DFT results

GaK₃Te₃ (P2₁/c) / DFT (r2SCAN) / lattice thermal conductivity in its best direction at 300 K by the Boltzmann equation in r2SCAN 0.48 W/(m K)
GaBa₃N₃ (P6₃/m) / DFT (r2SCAN) / lattice thermal conductivity in its best direction at 300 K by the Boltzmann equation in r2SCAN 3.33 W/(m K)
SnAs (tin arsenide) (C2/m), temperature: 300 / r²SCAN+rVV10 / lattice thermal conductivity in its best direction at 300 K by the Boltzmann equation in r2SCAN 16.07 W/(m K) / mean lattice thermal conductivity with one isotope of each element at 300 K by the Boltzmann equation in r2SCAN 8.89 W/(m K) / share of the heat-carrying phonons' scattering that is by four-phonon collisions at 300 K by the Boltzmann equation in r2SCAN 10.0 % / free path beyond which half of the heat is carried at 300 K by the Boltzmann equation in r2SCAN 70.9 nm / lattice thermal conductivity along a at 300 K by the Boltzmann equation in r2SCAN 3.72 W/(m K) / lattice thermal conductivity along b at 300 K by the Boltzmann equation in r2SCAN 16.07 W/(m K)
In₄Sb₂Se₉ (P-3c1) / DFT (r2SCAN) / lattice thermal conductivity in its best direction at 300 K by the Boltzmann equation in r2SCAN 0.90 W/(m K)